{"compound": "BaAu₂AlSn", "space_group": "P4/nmm", "method": "TM", "cell volume V (10 atoms) [Å³]": 237.2}
{"compound": "ZnP2", "space_group": "Pna21", "method": "r2SCAN+D3(BJ)", "cell volume V (Z = 4) [Å³]": 231.9}
{"compound": "LaRu₂GeAs", "space_group": "I4mm", "method": "DFT (r2SCAN)", "cell volume V [Å³]": 187.3, "number of formula units Z": 2}
{"compound": "SnBi₂Te₄", "space_group": "Fmmm", "method": "DFT-PBE", "cell volume V [Å³]": 1003, "number of formula units Z": 4}
{"compound": "BaMg₂SbBi", "space_group": "P3m1", "method": "PET-OMAD-S (machine-learned potential)", "cell volume V (5 atoms) [Å³]": 162.4}
{"compound": "SbCl₅ (antimony pentachloride)", "space_group": "P6₃/mmc", "method": "PBE+D3", "cell volume V [Å³]": 380.9, "number of formula units Z": 2}
{"compound": "ScRuAgIn", "space_group": "F-43m", "method": "DFT (r2SCAN)", "cell volume V (16 atoms) [Å³]": 281.8}
{"compound": "SrCu₂S₂", "space_group": "Fmmm", "method": "DFT (r2SCAN)", "cell volume V [Å³]": 396.8, "number of formula units Z": 4}
{"compound": "Zn₄SSeTe₂", "space_group": "R3m", "method": "MACE-MPA-0 (machine-learned potential)", "cell volume V (hexagonal axes) [Å³]": 622.4, "number of formula units Z": 3}
{"compound": "FeIr₄In₃", "space_group": "P4/mmm", "method": "DFT (LDA)", "cell volume V [Å³]": 123.6, "number of formula units Z": 1, "volume per atom [Å³]": 15.44}
{"compound": "DyCo₂In", "space_group": "Pmma", "method": "DFT (r2SCAN)", "cell volume V [Å³]": 143.9, "number of formula units Z": 2}
{"compound": "Ge₂PtSe₃S₃", "space_group": "Cm", "method": "r2SCAN+rVV10", "cell volume V [Å³]": 383.9, "number of atoms in the cell": 18, "volume per atom [Å³]": 21.33}
{"compound": "Al₅N₃As₂", "space_group": "I4/mmm", "method": "SOGGA", "cell volume V [Å³]": 257.4, "number of atoms in the cell": 20}
{"compound": "ordered ScP₀.₅Sb₀.₅", "space_group": "P4/mmm", "method": "MACE-MPA-0 (machine-learned potential)", "cell volume V [Å³]": 89.22, "number of atoms in the cell": 4}
{"compound": "BaNi₂Sn", "space_group": "Pmmn", "method": "DFT (r2SCAN)", "cell volume V [Å³]": 185.8, "number of formula units Z": 2, "volume per atom [Å³]": 23.23}
{"compound": "Sr₂Ir₂GaSi", "space_group": "P4mm", "method": "vdW-DF3-opt1", "cell volume V [Å³]": 133.8, "number of atoms in the cell": 6, "volume per atom [Å³]": 22.30}
{"compound": "(NH₄)₆Sb₄(SO₄)₃F₁₂", "space_group": "P3", "method": "BLYP", "remark": "it relaxed far from the starting structure", "cell volume V (Z = 3) [Å³]": 2183}
{"compound": "Au₃BiSe₄", "space_group": "I4̄2m", "method": "DFT-PBEsol", "cell volume V [Å³]": 432.3, "number of formula units Z": 2}
{"compound": "CdSnAsP", "space_group": "I2₁2₁2₁", "method": "r2SCAN+rVV10", "cell volume V [Å³]": 424.3, "number of formula units Z": 4, "volume per atom [Å³]": 26.52}
{"compound": "Al3NiRh", "space_group": "P3m1", "method": "hybrid DFT (HSE06)", "cell volume V (5 atoms) [Å³]": 72.18, "volume per atom [Å³]": 14.44}
{"compound": "CoPd₂Ni", "space_group": "P3m1", "method": "EAM (force field)", "cell volume V (4 atoms) [Å³]": 52.66}
{"compound": "CuCr₂O₆", "space_group": "P1̄", "method": "DFT (r2SCAN)", "cell volume V [Å³]": 109.4, "number of atoms in the cell": 9}
{"compound": "GdMg₂Ag₄", "space_group": "I4/mmm", "method": "DFT (r2SCAN)", "cell volume V [Å³]": 279.0, "number of formula units Z": 2}
{"compound": "α-Sn", "space_group": "Fd-3m", "method": "DFT-PBEsol", "cell volume V [Å³]": 279.9, "number of atoms in the cell": 8, "volume per atom [Å³]": 34.99}